First-principles data

r²SCAN with HSE06's shift gives melt-quenched amorphous Sn$_{19.6}$Al$_{13.5}$Ge$_{2.5}$O$_{64.4}$ (remark: a learned potential made the glass) a calculated optical band gap E$_g$ from the Tauc plot of 2.885 eV and an index of refraction at 633 nm of 1.932. r²SCAN gives Ni$_5$Pd$_2$Pt$_2$ (space group C2/m) an enthalpy of formation of -0.05 eV/atom. r²SCAN gives SrLa$_3$Ag$_4$ (space group P4/mmm) a V/N of 28.1 A^3/atom. r²SCAN gives Sc$_2$ZrF$_{11}$ (space group Ibam) a ΔE$_{hull}$ of 70 meV atom⁻¹, a cohesion energy of 5.49 eV/atom and a mass density of 3.44 g/cc.